DFT results

compound & space group & functional & remark & result \\
\hline
AsIn3P2Te3Zn3 & Cm, No. 8 & MACE-MPA-0+D3(BJ) (machine-learned potential) & - & unit-cell volume 659.2 Å³; number of formula units Z 2 \\
AsLa3OS2 & C2/m, No. 12 & GGA-PBEsol & - & unit-cell volume (Z = 4) 679.1 Å³ \\
OsSn2 & Fm-3m & r²SCAN & - & unit-cell volume (12 atoms) 257.8 Å³; volume per atom 21.48 Å³ \\
HgMnO6Te & P-31c, No. 163 & r2SCAN+U & - & unit-cell volume 221.9 Å³; number of formula units Z 2; volume per atom 12.33 Å³ \\
Y2Pd5Ge2 & P4/mmm & MACE-MPA-0 (machine-learned potential) & - & unit-cell volume 162.9 Å³; number of atoms in the cell 9 \\
Li3Al2 & R-3m & optB88-vdW & - & unit-cell volume (hexagonal axes, Z = 3) 243.4 Å³ \\
orthorhombic S2Si & - & HSE06+D3 & - & unit-cell volume 278.5 Å³; number of atoms in the cell 12 \\
K2MgSe4Si & I-42m, No. 121 & r2SCAN+rVV10 & - & unit-cell volume 415.7 Å³; number of atoms in the cell 16 \\
AlBNP & P3m1, No. 156 & r²SCAN & - & unit-cell volume 45.89 Å³; number of formula units Z 1 \\
Co-Pt compound CoPt & Pmma, No. 51 & r2SCAN-L & - & unit-cell volume 53.99 Å³; number of atoms in the cell 4 \\
InHF2 & P4/mmm & SevenNet-0 (machine-learned potential) & - & unit-cell volume (Z = 1) 70.19 Å³ \\
Y-Ru-In compound Y2RuIn & Fm-3m, No. 225 & r²SCAN & - & unit-cell volume 365.6 Å³; number of formula units Z 4 \\
AsP4Y5 & Immm, No. 71 & r²SCAN & - & unit-cell volume 465.6 Å³; number of formula units Z 2 \\
HgWO4 & C2/c & r²SCAN & - & unit-cell volume (Z = 4) 328.3 Å³ \\
Ag & Fm-3m & GGA-PBEsol & - & unit-cell volume 66.63 Å³; number of atoms in the cell 4; volume per atom 16.66 Å³ \\
SrBi2Ta2O9 & I4/mmm & r²SCAN & - & unit-cell volume 376.3 Å³; number of formula units Z 2; volume per atom 13.44 Å³ \\
La3NbO7 (lanthanum niobium oxide) & Cmcm, No. 63 & HSE & - & unit-cell volume 655.4 Å³; number of atoms in the cell 44 \\
L10 NiFe & P4/mmm & r²SCAN & - & unit-cell volume 22.28 Å³; number of atoms in the cell 2; volume per atom 11.14 Å³ \\
LiNiF4 (lithium nickel fluoride) & P1, No. 1 & r2SCAN+U & - & unit-cell volume 177.1 Å³; number of atoms in the cell 18 \\
MoO2-type O2Tc & - & r²SCAN & - & unit-cell volume (12 atoms) 129.5 Å³; volume per atom 10.79 Å³ \\
PtSi (platinum silicide) & P213, No. 198 & AM05 & - & unit-cell volume 116.4 Å³; number of formula units Z 4 \\
Ba2CoFeMn2P4 & C222, No. 21 & r2SCAN+rVV10 & doubtful: the cells may be in different spin or electronic states, so their differences needn't come from the stated change & unit-cell volume (20 atoms) 355.1 Å³; volume per atom 17.75 Å³ \\
RbIrS2 (rubidium iridium sulfide) & R3m, No. 160 & TM & - & unit-cell volume (hexagonal axes, 12 atoms) 250.9 Å³ \\
GaAlP2 & Pmn21 & SevenNet-l3i5 (machine-learned potential) & - & unit-cell volume (8 atoms) 166.2 Å³ \\